{"compound": "Cu2MgGeTe4", "space_group": "I-42m", "system": "H(i), at the allowed chemical potentials that minimize its formation energy", "method": "r2SCAN+rVV10 with HSE06 band edges", "formation energy ΔEf with the Fermi level at the center of the bandgap [eV]": 1.78}
{"compound": "rhombohedral BiAlO3", "space_group": "R3c", "system": "O(i), at the allowed chemical potentials that minimize its formation energy", "method": "r2SCAN with HSE06 band edges", "remark": "further charges may be stable", "formation energy ΔEf with the Fermi level at the center of the bandgap [eV]": 3.31}
{"compound": "CaAl2Te4", "space_group": "P4/nbm", "system": "Al(i), at the allowed chemical potentials that minimize its formation energy", "method": "r2SCAN+rVV10 with HSE06 band edges", "remark": "further charges may be stable", "formation energy ΔEf with the Fermi level at the center of the bandgap [eV]": 1.42}
{"compound": "diopside-type CaMgGe2O6", "system": "Mg(Ca), at the allowed chemical potentials that minimize its formation energy", "method": "r2SCAN with HSE06 band edges", "formation energy ΔEf with the Fermi level at the center of the bandgap [eV]": 0.45}
{"compound": "InAsS3", "space_group": "Cmc21", "system": "As(In), at the allowed chemical potentials that minimize its formation energy", "method": "r2SCAN+rVV10 with HSE06 band edges", "remark": "further charges may be stable", "formation energy ΔEf with the Fermi level at the center of the bandgap [eV]": 0.10}
{"compound": "SrYAuSe3", "space_group": "Pnma", "system": "Vac(Y), at the allowed chemical potentials that minimize its formation energy", "method": "r2SCAN+rVV10 with HSE06 band edges", "formation energy ΔEf with the Fermi level at the center of the bandgap [eV]": -0.14}
{"compound": "tetragonal Cu2MgSnTe4", "space_group": "#82", "system": "substitutional neodymium impurity at the copper site, site 2c at 0 0.5 0.25, in the growth that favours it most", "method": "r2SCAN+rVV10 with HSE06 band edges", "remark": "further charges may be stable", "formation energy ΔEf with the Fermi level at the center of the bandgap [eV]": 2.36}
{"compound": "RuAsSe", "space_group": "P21", "system": "Vac(As), 2a site (0.35, 0.63, 0.38), most favorable growth conditions for the defect", "method": "r2SCAN with HSE06 band edges", "formation energy ΔEf with the Fermi level at the center of the bandgap [eV]": 2.56}
{"compound": "MgZnTeSe", "space_group": "R3m", "system": "Cr on Mg's site, in the growth that favours it most", "method": "r2SCAN+rVV10 with HSE06 band edges", "formation energy ΔEf with the Fermi level at the center of the bandgap [eV]": 0.78}
{"compound": "Y3Au3Bi4", "space_group": "I-43d", "system": "Sm(Y), at the allowed chemical potentials that minimize its formation energy", "method": "r2SCAN+rVV10 with HSE06 band edges", "formation energy ΔEf with the Fermi level at the center of the bandgap [eV]": 0.06}
{"compound": "RuAsTe", "space_group": "P21/c", "system": "O on Te's site, in the growth that favours it most", "method": "r2SCAN with HSE06 band edges", "remark": "further charges may be stable", "formation energy ΔEf with the Fermi level at the center of the bandgap [eV]": 2.31}
{"compound": "NdBi2O4Br", "space_group": "P4/mmm", "system": "Br(O), at the allowed chemical potentials that minimize its formation energy", "method": "r2SCAN with HSE06 band edges", "remark": "further charges may be stable", "formation energy ΔEf with the Fermi level at the center of the bandgap [eV]": 1.80}
{"compound": "kyanite (Al2SiO5)", "space_group": "P-1", "system": "O vacancy, site 2i at 0.44 0.72 0.94, in the growth that favours it most", "method": "r2SCAN with HSE06 band edges", "remark": "further charges may be stable", "formation energy ΔEf with the Fermi level at the center of the bandgap [eV]": 2.09}
{"compound": "BaB2Se4", "space_group": "Cc", "system": "Ba(i), at the allowed chemical potentials that minimize its formation energy", "method": "r2SCAN+rVV10 with HSE06 band edges", "remark": "further charges may be stable", "formation energy ΔEf with the Fermi level at the center of the bandgap [eV]": 4.28}
{"compound": "In2(CN2)3", "space_group": "R-3c", "system": "Zr(In), atomic chemical potentials pinned by the products of host decomposition", "method": "r2SCAN with HSE06 band edges", "remark": "further charges may be stable", "formation energy ΔEf with the Fermi level at the center of the bandgap [eV]": -0.06}
{"compound": "chalcopyrite CdGeAs2", "space_group": "I-42d", "system": "Cd vacancy, in the growth that favours it most", "method": "r2SCAN+rVV10 with HSE06 band edges", "formation energy ΔEf with the Fermi level at the center of the bandgap [eV]": 1.46}